Computed values

Boltzmann equation in PET-MAD, on a structure that the potential relaxed and DFT didn't predicts that Au1 Cs1 Te2 Zn1 (space group Cmme, orthorhombic) (temperature: 300) has a ratio of coherences' conductivity κC to total lattice thermal conductivity at 300 K (Boltzmann equation, machine-learned force field) of 16.40 %, a four-phonon scattering rate normalized to the total rate for heat-carrying phonons at 300 K (BTE with MLP force constants) of 23.3 %, a phonon mean-free-path at a normalised accumulated thermal conductivity of 0.5 at 300 K (Peierls–Boltzmann equation, ML interatomic potential) of 7.8 nm, a phonon thermal conductivity along a at 300 K from the BTE with MLIP force constants of 0.51 W/m·K, a b-axis lattice thermal conductivity at 300 K (machine-learned interatomic potential, phonon BTE) of 0.25 W/m·K and a c-axis lattice thermal conductivity at 300 K from the Boltzmann transport equation with a machine-learned potential of 0.56 W/m·K. In experiments on SiO2 (low quartz, P3121), the thermal conductivity is 6.2 W/(m K) (single crystal, in the basal plane, 298 K). In experiments on SiO2 (quartz, P3121), the thermal conductivity is 12 W/(m K) (along c, 323 K). Boltzmann equation in PET-MAD, on a structure that the potential relaxed and DFT didn't gives SiO2 (silicon(IV) oxide) (space group I-42d, tetragonal) (temperature: 300) a ratio of coherences' conductivity κC to total lattice thermal conductivity at 300 K (Boltzmann equation, machine-learned force field) of 4.43 %, a four-phonon scattering rate normalized to the total rate for heat-carrying phonons at 300 K (BTE with MLP force constants) of 23.2 %, a phonon mean-free-path at a normalised accumulated thermal conductivity of 0.5 at 300 K (Peierls–Boltzmann equation, ML interatomic potential) of 12.3 nm, a phonon thermal conductivity along a at 300 K from the BTE with MLIP force constants of 13.14 W/m·K, a b-axis lattice thermal conductivity at 300 K (machine-learned interatomic potential, phonon BTE) of 13.14 W/m·K and a c-axis lattice thermal conductivity at 300 K from the Boltzmann transport equation with a machine-learned potential of 10.99 W/m·K. Boltzmann equation in PET-MAD, on a structure that the potential relaxed and DFT didn't gives TlLaTe2 (space group R-3m) (temperature: 300) a ratio of coherences' conductivity κC to total lattice thermal conductivity at 300 K (Boltzmann equation, machine-learned force field) of 11.30 %, a four-phonon scattering rate normalized to the total rate for heat-carrying phonons at 300 K (BTE with MLP force constants) of 23.6 %, a phonon mean-free-path at a normalised accumulated thermal conductivity of 0.5 at 300 K (Peierls–Boltzmann equation, ML interatomic potential) of 5.3 nm, a phonon thermal conductivity along a at 300 K from the BTE with MLIP force constants of 0.61 W/m·K, a b-axis lattice thermal conductivity at 300 K (machine-learned interatomic potential, phonon BTE) of 0.61 W/m·K and a c-axis lattice thermal conductivity at 300 K from the Boltzmann transport equation with a machine-learned potential of 0.33 W/m·K. Boltzmann equation in PET-MAD, on a structure that the potential relaxed and DFT didn't predicts that Ga4 N6 Zn3 (space group P21/c, monoclinic) (temperature: 300) has a ratio of coherences' conductivity κC to total lattice thermal conductivity at 300 K (Boltzmann equation, machine-learned force field) of 1.14 %, a four-phonon scattering rate normalized to the total rate for heat-carrying phonons at 300 K (BTE with MLP force constants) of 3.9 %, a phonon mean-free-path at a normalised accumulated thermal conductivity of 0.5 at 300 K (Peierls–Boltzmann equation, ML interatomic potential) of 52.4 nm, a phonon thermal conductivity along a at 300 K from the BTE with MLIP force constants of 23.01 W/m·K, a b-axis lattice thermal conductivity at 300 K (machine-learned interatomic potential, phonon BTE) of 8.72 W/m·K and a c-axis lattice thermal conductivity at 300 K from the Boltzmann transport equation with a machine-learned potential of 39.25 W/m·K. Boltzmann equation in PET-MAD, on a structure that the potential relaxed and DFT didn't gives B2 C2 Ca1 (space group I4/mcm, tetragonal) (temperature: 300) a ratio of coherences' conductivity κC to total lattice thermal conductivity at 300 K (Boltzmann equation, machine-learned force field) of 1.75 %, a four-phonon scattering rate normalized to the total rate for heat-carrying phonons at 300 K (BTE with MLP force constants) of 7.7 %, a phonon mean-free-path at a normalised accumulated thermal conductivity of 0.5 at 300 K (Peierls–Boltzmann equation, ML interatomic potential) of 21.9 nm, a phonon thermal conductivity along a at 300 K from the BTE with MLIP force constants of 37.24 W/m·K, a b-axis lattice thermal conductivity at 300 K (machine-learned interatomic potential, phonon BTE) of 37.24 W/m·K and a c-axis lattice thermal conductivity at 300 K from the Boltzmann transport equation with a machine-learned potential of 14.77 W/m·K. Boltzmann equation in PET-MAD, on a structure that the potential relaxed and DFT didn't gives Au1 Ba2 P1 (space group Fm-3m, cubic) (temperature: 300) a ratio of coherences' conductivity κC to total lattice thermal conductivity at 300 K (Boltzmann equation, machine-learned force field) of 11.14 %, a four-phonon scattering rate normalized to the total rate for heat-carrying phonons at 300 K (BTE with MLP force constants) of 17.9 %, a phonon mean-free-path at a normalised accumulated thermal conductivity of 0.5 at 300 K (Peierls–Boltzmann equation, ML interatomic potential) of 4.3 nm, a phonon thermal conductivity along a at 300 K from the BTE with MLIP force constants of 1.21 W/m·K, a b-axis lattice thermal conductivity at 300 K (machine-learned interatomic potential, phonon BTE) of 1.21 W/m·K and a c-axis lattice thermal conductivity at 300 K from the Boltzmann transport equation with a machine-learned potential of 1.21 W/m·K. Boltzmann equation in PET-MAD, on a structure that the potential relaxed and DFT didn't gives Cs3ScB2O6 (space group P21/c) (temperature: 300) a ratio of coherences' conductivity κC to total lattice thermal conductivity at 300 K (Boltzmann equation, machine-learned force field) of 35.05 %, a four-phonon scattering rate normalized to the total rate for heat-carrying phonons at 300 K (BTE with MLP force constants) of 12.0 %, a phonon mean-free-path at a normalised accumulated thermal conductivity of 0.5 at 300 K (Peierls–Boltzmann equation, ML interatomic potential) of 9.7 nm, a phonon thermal conductivity along a at 300 K from the BTE with MLIP force constants of 0.75 W/m·K, a b-axis lattice thermal conductivity at 300 K (machine-learned interatomic potential, phonon BTE) of 0.73 W/m·K and a c-axis lattice thermal conductivity at 300 K from the Boltzmann transport equation with a machine-learned potential of 0.50 W/m·K. Boltzmann equation in PET-MAD, on a structure that the potential relaxed and DFT didn't gives ordered Mg0.5Zn0.5O (space group P-4m2, tetragonal) (temperature: 300) a ratio of coherences' conductivity κC to total lattice thermal conductivity at 300 K (Boltzmann equation, machine-learned force field) of 0.34 %, a four-phonon scattering rate normalized to the total rate for heat-carrying phonons at 300 K (BTE with MLP force constants) of 5.8 %, a phonon mean-free-path at a normalised accumulated thermal conductivity of 0.5 at 300 K (Peierls–Boltzmann equation, ML interatomic potential) of 77.4 nm, a phonon thermal conductivity along a at 300 K from the BTE with MLIP force constants of 43.98 W/m·K, a b-axis lattice thermal conductivity at 300 K (machine-learned interatomic potential, phonon BTE) of 43.98 W/m·K and a c-axis lattice thermal conductivity at 300 K from the Boltzmann transport equation with a machine-learned potential of 31.86 W/m·K.